Computed values

Sc2CoCuSn2(0 0 1) surface [No. 26] | r2SCAN+rVV10 | surface energy 1.61 J/m2